Computed values

## film of fluorite CaF2(110) on post-perovskite CaPtO3(110)
r²SCAN+rVV10 results
separation work: 1.11 J/m2
d_min (film–substrate): 2.35 Å
interface dipole: -0.998 eV

## film of hexagonal MoN(11-20) on zircon-type ZrSiO4(110)
r²SCAN+rVV10 results
remark: this method failed a lab check: work of separation
separation work: 1.41 J/m2

## P42/mnm CrO2(110) on P6/mmm HfB2(10-11)
r²SCAN+rVV10 results
separation work: 3.05 J/m2
d_min (film–substrate): 1.39 Å
contact potential across the interface: 1.76 eV

## P213 FeSi(110) on Cmc21 Rb2S3(100)
r²SCAN+rVV10 results
separation work: 1.37 J/m2
d_min (film–substrate): 2.18 Å
interface dipole: 0.942 eV

## film of cubic GaN(100) on pyrite-type RuTe2(100)
r²SCAN+rVV10 results
separation work: 2.44 J/m2
d_min (film–substrate): 2.12 Å
interface dipole: 2.12 eV

## film of cubic ThN(100) on orthorhombic GeSe(001)
r²SCAN+rVV10 results
remark: this method failed a lab check: work of separation
separation work: 1.78 J/m2

## film of tetragonal Ba2PbO4(001) on orthorhombic PbZrO3(001)
r²SCAN+rVV10 results
separation work: 2.60 J/m2
d_min (film–substrate): 2.09 Å
interface dipole: -1.80 eV

## film of thortveitite-type In2Si2O7(110) on rhombohedral GeTe(11-20)
r²SCAN+rVV10 results
separation work: 0.354 J/m2
d_min (film–substrate): 1.83 Å
interface dipole: 0.461 eV

## film of rhombohedral Ni3Se2(01-12) on cubic MnO(100)
r²SCAN+rVV10 results
remark: this method failed a lab check: work of separation
separation work: 0.519 J/m2

## film of bcc Mo(110) on monoclinic Nb6C5(110)
r²SCAN+rVV10 results
separation work: 4.48 J/m2
d_min (film–substrate): 2.15 Å
contact potential across the interface: 1.20 eV

## film of trigonal SrMg2N2(0001) on hexagonal Sc2O2S(0001)
r²SCAN+rVV10 results
separation work: 1.78 J/m2
d_min (film–substrate): 1.98 Å
interface dipole: -0.97 eV

## film of orthorhombic Y4C5(110) on fcc Cu(111), fit 3
r²SCAN+rVV10 results
separation work: 2.24 J/m2
d_min (film–substrate): 1.94 Å
contact potential across the interface: -1.35 eV

## film of ε-ZnO2H2(001) on cubic CdTe(110)
r²SCAN+rVV10 results
separation work: 0.660 J/m2
d_min (film–substrate): 2.25 Å
interface dipole: 0.597 eV

## film of fcc Pd(100) on cubic CaS(100)
r²SCAN+rVV10 results
remark: this method failed a lab check: work of separation
separation work: 1.54 J/m2

## film of TaN(10-10) (P-6m2) on rock-salt MgO(100)
r²SCAN+rVV10 results
remark: this method failed a lab check: work of separation
separation work: 2.31 J/m2

## film of rhombohedral Ni3S2(10-11) on fcc Ag(100)
r²SCAN+rVV10 results
separation work: 1.56 J/m2
d_min (film–substrate): 2.55 Å
contact potential across the interface: 0.348 eV

## film of rhombohedral Sr2NBr(0001) on monoclinic PbTi3O7(001)
r²SCAN+rVV10 results
separation work: 0.38 J/m2
d_min (film–substrate): 3.00 Å
interface dipole: -0.69 eV

## film of tetragonal Ta5Si3(110) on hexagonal YCu5(0001)
r²SCAN+rVV10 results
separation work: 3.70 J/m2
d_min (film–substrate): 2.35 Å
contact potential across the interface: -0.50 eV

## film of orthorhombic HfTe5(021) on rhombohedral InF3(01-12)
r²SCAN+rVV10 results
remark: this method failed a lab check: work of separation
separation work: 0.30 J/m2

## F-43m CdTe(100) on P-3m1 SrMg2Sb2(10-11)
r²SCAN+rVV10 results
separation work: 0.593 J/m2
d_min (film–substrate): 2.83 Å
interface dipole: 0.809 eV

## film of tetragonal Co2B(211) on rhombohedral LiPb(10-11)
r²SCAN+rVV10 results
separation work: 2.11 J/m2
d_min (film–substrate): 2.60 Å
contact potential across the interface: 0.98 eV

## film of cubic InSb(110) on monoclinic BiO2(11-1)
r²SCAN+rVV10 results
separation work: 1.57 J/m2
d_min (film–substrate): 1.87 Å
interface dipole: -0.79 eV

## film of orthorhombic Sr3GeO(100) on cubic InAs(110)
r²SCAN+rVV10 results
separation work: 1.28 J/m2
d_min (film–substrate): 2.57 Å
interface dipole: -2.64 eV

## film of orthorhombic FeP2(101) on cubic NaCl(100)
r²SCAN+rVV10 results
separation work: 0.299 J/m2
d_min (film–substrate): 3.17 Å
interface dipole: 0.527 eV

## film of orthorhombic antiperovskite Sr3SiO(100) on tetragonal BaTiO3(110)
r²SCAN+rVV10 results
separation work: 1.08 J/m2
d_min (film–substrate): 2.44 Å

## film of Ni(111) on Si-terminated La2SiO5(010)
r²SCAN+rVV10 results
remark: this method failed a lab check: a work of adhesion's change between two substrates
ideal work of separation (W_sep): 1.09 J/m2
interfacial work of adhesion (bounded above by 2γ of the metal): 1.09 J/m2
Young–Dupré contact angle: 124 degrees

## film of hexagonal Sr(0001) on tetragonal Bi2O2Se(103)
r²SCAN+rVV10 results
remark: this method failed a lab check: work of separation
separation work: 1.85 J/m2

## film of tetragonal Hf3Ge(100) on cubic SrTiO3(100)
r²SCAN+rVV10 results
remark: this method failed a lab check: work of separation
separation work: 3.06 J/m2

## film of monoclinic TiS3(10-1) on tetragonal SnO2(110)
r²SCAN+rVV10 results
separation work: 0.486 J/m2
d_min (film–substrate): 2.34 Å
interface dipole: -0.342 eV

## film of half-Heusler ZrCoBi(100) on orthorhombic PbZrO3(001)
r²SCAN+rVV10 results
separation work: 1.85 J/m2
d_min (film–substrate): 1.87 Å
interface dipole: 0.47 eV

## film of cubic YPt3(100) on monoclinic Y2Si2O7(110)
r²SCAN+rVV10 results
remark: this method failed a lab check: work of separation
separation work: 1.28 J/m2

## film of L12 Ni3Si(100) on cubic AlP(100)
r²SCAN+rVV10 results
remark: this method failed a lab check: work of separation
separation work: 4.03 J/m2